First-principles data

With LDA, we obtain for Heusler TaRu2Al a unit-cell volume (16 atoms) of 225.0 Å³. Calculations on CrSiTe3 (R-3) with LDA yield a conventional cell volume (hexagonal axes) of 788.0 Å³ and a number of formula units Z of 6. With r²SCAN, we obtain for CoNiIn2 (P4/mmm) a cell volume of 60.81 Å³, a number of formula units Z of 1 and a volume per atom of 15.20 Å³. Calculations on δ-TiH2 (Fm-3m) with B3LYP yield a cell volume (12 atoms) of 86.52 Å³. Calculations on Mg2AgGaSe4 (I-42m) with LDA yield a conventional cell volume of 391.1 Å³ and a number of atoms in the cell of 16. Calculations on Al3Pt2 (P-3m1) with r²SCAN yield a volume of the unit cell (Z = 1) of 79.72 Å³. Calculations on delafossite AgInO2 (R-3m) with optB86b-vdW yield a conventional cell volume (hexagonal axes) of 178.9 Å³ and a number of formula units Z of 3. Calculations on InCr5S8 (C2/m) with r²SCAN yield a unit cell volume (Z = 2) of 516.0 Å³. With optB86b-vdW, we obtain for Te3I4Br4 (C2/m) a unit-cell volume of 842.8 Å³ and a number of formula units Z of 2. With GGA-PBEsol, we obtain for RbO3Br (R3m) a unit cell volume (hexagonal axes) of 266.4 Å³, a number of atoms in the cell of 15 and a volume per atom of 17.76 Å³. Calculations on SrMnTeO6 (P312) with r²SCAN yield a volume of the unit cell (Z = 1) of 121.1 Å³. With r²SCAN, we obtain for MgMnF4 (I41md) a unit cell volume (24 atoms) of 286.3 Å³ and a volume per atom of 11.93 Å³. With r2SCAN+rVV10, we obtain for Sm3CuSiS7 (P63) a volume of the conventional unit cell (Z = 2) of 496.1 Å³. Calculations on antiperovskite Sc3SnC with GGA-PBEsol yield a unit-cell volume of 90.00 Å³ and a number of atoms in the cell of 5. With GGA-PBE, we obtain for ScInSi2O7 (C2) a unit cell volume (Z = 2) of 267.1 Å³. With r2SCAN+SOC, we obtain for La2Ge2Se (R-3m) a unit cell volume (hexagonal axes, 15 atoms) of 391.1 Å³.